CaNaPaS₄ [Imma] by r²SCAN+rVV10 => energy above hull 55 meV/atom, cohesive energy 5.12 eV/atom, density 3.69 g/cm³, formation energy with spin-orbit coupling -1.910 eV/atom
NpS₆Sn₂Tl₃ [C2/m] by r²SCAN+rVV10 => states at Fermi level with spin-orbit coupling 0.40 per eV per atom
FeNiSi₂ [Cm] by DFT-r2SCAN => mean Bader basin volume (Fe) 11.0 Å³, mean Bader basin volume (Ni) 11.3 Å³, mean Bader basin volume (Si) 10.6 Å³
MgNY₃ [Pm3̄m], +1.5% biaxial strain in the (001) plane by DFT-HSE06 => lowest optical phonon at the zone centre (negative if imaginary) 116.4 cm⁻¹